Simulation summary

Compound, Space group, Case, Theory, Remark, Result
Li2UPuBr8, #10, -, hybrid DFT (HSE06), -, largest absolute integrated magnetization in any Pu atomic sphere 4.79 μB; largest absolute integrated magnetization in any U atomic sphere 2.76 μB
Hf3NiPdAuAl3, #174, -, DFT (r2SCAN), -, EFG tensor eigenvalue V_zz for Al -0.65 ×10²¹ V/m²; electric field gradient asymmetry η at the aluminum nucleus 0.64; absolute value of the nuclear quadrupole coupling constant of aluminum 2.32 MHz; Al NQR frequency ν_NQR (highest line) 0.652 MHz
Rb2CmCl5, #62, -, r2SCAN+rVV10, -, ΔE_hull 0.0 meV per atom; cohesive energy per atom 4.07 eV per atom; crystallographic density D_x 4.30 g/cm3; total magnetic moment 0.00 μB per formula unit; SOC-corrected formation energy -2.513 eV per atom
Pb6S2Te3Se, #38, -, DFT (r2SCAN), -, atomic volume 31.6 Å^3/atom
rock-salt SrSe, Fm-3m, at 300 K, r2SCAN+rVV10, -, phonon frequency below which 50% of the heat is carried 83 1/cm; phonon frequency below which 90% of the heat is carried 130 1/cm
TlHCO2 (thallium(I) formate), #52, electrons in the conduction band, r2SCAN + SOC, -, "S (600 K, doping 1e+18 cm⁻³) -618 uV/K; S (600 K, doping 1e+19 cm⁻³) -422 uV/K; S (600 K, doping 1e+20 cm⁻³) -239 uV/K; S (600 K, doping 1e+21 cm⁻³) -98 uV/K"
1L InSe contacted by Sn(100), -, -, r2SCAN+rVV10 with HSE06 band edges, "this method failed a lab check: a barrier's change between two contacts, against spectra", electron injection barrier 0.244 eV; hole injection barrier 2.168 eV
tetragonal SrC2, I4/mmm, holes, HSE06 + SOC, -, peak τ-scaled power factor σS²/τ at room temperature 15 ×10¹⁰ W/(m K² s); peak τ-scaled power factor σS²/τ at 600 K 44 ×10¹⁰ W/(m K² s); peak τ-scaled power factor σS²/τ at 900 K 66 ×10¹⁰ W/(m K² s)